Computed values

| Compound | Space group | Theory | Result |
|---|---|---|---|
| HgCr₂Se₄ (mercury chromium selenide) | Fd-3m | r²SCAN | volume of the unit cell (Z = 8) 1270 Å³; volume per atom 22.68 Å³ |
| BaAl2SnO6 | P4/mmm | BEEF-vdW | volume of the unit cell 111.7 Å³; number of atoms in the cell 10 |
| Hf2Zr3NbN6 | P3m1 | SCAN | volume of the unit cell 138.5 Å³; number of formula units Z 1 |
| FrPb₂FeO₆ | Pm | r²SCAN+U | volume of the unit cell 405.8 Å³; number of atoms in the cell 20 |
| Nb₇Mo | P4/mmm | PET-OMat-S (machine-learned potential) | volume of the unit cell 143.3 Å³; number of formula units Z 1; volume per atom 17.91 Å³ |
| Cs₄K₂Rb₂SeS₃ | Fmm2 | HSE06 | volume of the unit cell (48 atoms) 2042 Å³ |
| BaAg2SiS2Te2 | C2 | PBEsol | volume of the unit cell (16 atoms) 416.2 Å³ |
| La₃Co₂Sn₇ | Cmmm | PBE | volume of the unit cell 598.6 Å³; number of formula units Z 2; volume per atom 24.94 Å³ |
| Ca₄CdAu₃Zn₈ | Cm | PBEsol | volume of the unit cell 616.2 Å³; number of formula units Z 2 |
| PbGe₂SSeTe | I4mm | GAM | volume of the unit cell (12 atoms) 355.9 Å³; volume per atom 29.66 Å³ |
| Ce₂Ir₄Si₃P | P4mm | PBE | volume of the unit cell (Z = 1) 167.8 Å³ |
| brannerite-type ZnV2O6 | C2/m | PET-OMAD-S (machine-learned potential) | volume of the unit cell (Z = 2) 196.3 Å³; volume per atom 10.90 Å³ |
| CsGeBr₂Cl | Cmcm | r²SCAN+rVV10 | volume of the unit cell 639.2 Å³; number of formula units Z 4; volume per atom 31.96 Å³ |
| perovskite RbMnF3 | Pm-3m | r²SCAN+U | volume of the unit cell 76.40 Å³; number of formula units Z 1 |
| Na2ZrGeS5 | Cmc21 | r²SCAN | volume of the unit cell (36 atoms) 817.2 Å³ |
| Zr₃Tl₂C₂ | P-3m1 | r²SCAN | volume of the unit cell (Z = 1) 125.4 Å³ |